DFT results

tetragonal CaY₂Ag₂Au (I4mm, no. 107) / MACE-MPA-0 (machine-learned potential) / unit cell volume (24 atoms) 586.9 Å³
tetragonal Pd₄Pt₄SiGe₃ (I4mm, no. 107) / HSE06 / unit cell volume (24 atoms) 373.7 Å³ / volume per atom 15.57 Å³
monoclinic Li₄MgZnSiGeO₈ (Pm, no. 6) / rigid-ion Morse (force field) / unit cell volume 169.9 Å³ / number of atoms in the cell 16 / volume per atom 10.62 Å³
tetragonal Lu₂Cu₃Ga₅ (P-4m2, no. 115) / r2SCAN / unit cell volume (10 atoms) 167.1 Å³ / volume per atom 16.71 Å³
cubic Co₂MnGe (Fm-3m, no. 225) / r2SCAN / unit cell volume (Z = 4) 183.7 Å³ / volume per atom 11.48 Å³
hexagonal KZnAs (P6₃/mmc, no. 194) / r²SCAN+rVV10 / unit cell volume (Z = 2) 154.1 Å³
cubic TaRu₂In (Fm-3m, no. 225) / PBEsol / unit cell volume 250.1 Å³ / number of atoms in the cell 16
monoclinic Ir₃Ni₃Cu (Cm, no. 8) / PBEsol / unit cell volume (14 atoms) 171.5 Å³ / volume per atom 12.25 Å³
Ca4FeO5 (I4/mmm) / r²SCAN+U / unit cell volume 262.4 Å³ / number of atoms in the cell 20 / volume per atom 13.12 Å³
CsLa2GaO5 (I4/mcm) / HSE06 / unit cell volume (Z = 4) 570.6 Å³
tetragonal HfZr₂TiO₈ (P-42m, no. 111) / PBE / unit cell volume 132.4 Å³ / number of formula units Z 1
trigonal Zn₄S₃Se (P3m1, no. 156) / PBEsol / unit cell volume 159.8 Å³ / number of formula units Z 1 / volume per atom 19.97 Å³
D03 Mg₃Y / PBEsol / unit cell volume (Z = 4) 381.8 Å³
trigonal Si₇Ge₉ (P3m1, no. 156) / PBEsol / unit cell volume (16 atoms) 342.9 Å³
AlB2-type TaB2 (P6/mmm) / r2SCAN / unit cell volume 27.42 Å³ / number of formula units Z 1
cubic SiGe₃C₄ (P-43m, no. 215) / GFN1-xTB (tight binding) / unit cell volume (8 atoms) 96.54 Å³
NiV2F12 (P-1) / rVV10 / unit cell volume 185.3 Å³ / number of formula units Z 1 / volume per atom 12.35 Å³
K6Na6BiSb3 (Cm) / PBEsol / unit cell volume (Z = 2) 1130 Å³
tetragonal Cu₂HgSiS₄ (I-42m, no. 121) / OFR2 / unit cell volume (Z = 2) 303.3 Å³
rhombohedral Ca₂BiSb (R3m, no. 160) / r²SCAN+rVV10 / unit cell volume (hexagonal axes) 401.6 Å³ / number of formula units Z 3
cubic NbCd₃ (Pm-3m, no. 221) / optPBE-vdW / unit cell volume 80.65 Å³ / number of formula units Z 1 / volume per atom 20.16 Å³
rhombohedral Ba₆RuOsN₆O (R3, no. 146) / r2SCAN / unit cell volume (hexagonal axes) 976.7 Å³ / number of atoms in the cell 45
SiSn (Cm) / PET-OMAD-S (machine-learned potential) / unit cell volume 318.1 Å³ / number of formula units Z 6 / volume per atom 26.51 Å³
orthorhombic Ti₂Ga (Cmcm, no. 63) / r2SCAN / unit cell volume 193.2 Å³ / number of atoms in the cell 12
cubic AgBr (F-43m, no. 216) / HSEsol / unit cell volume (8 atoms) 235.1 Å³
Al7P6Sb (Cm) / PBEsol / unit cell volume (28 atoms) 602.8 Å³
cubic GeSi₅N₈ (F-43m, no. 216) / r²SCAN+D3(BJ)-ATM / unit cell volume 472.9 Å³ / number of atoms in the cell 56 / volume per atom 8.444 Å³
MoNiP (P-62m) / BEEF-vdW / unit cell volume 111.6 Å³ / number of formula units Z 3 / volume per atom 12.40 Å³
monoclinic B₂SbAs (Pm, no. 6) / r2SCAN / unit cell volume (Z = 3) 191.1 Å³ / volume per atom 15.93 Å³
tetragonal BaPbO₂ (P4/mmm, no. 123) / PBE / unit cell volume (Z = 1) 80.65 Å³
rhombohedral Sr₂F₃Cl (R3m, no. 160) / PET-MAD-S 1.6 (machine-learned potential) / unit cell volume (hexagonal axes, Z = 3) 359.9 Å³ / volume per atom 20.00 Å³
Zn4OTeS2 (P-42m) / SevenNet-0 (machine-learned potential) / unit cell volume (Z = 1) 161.4 Å³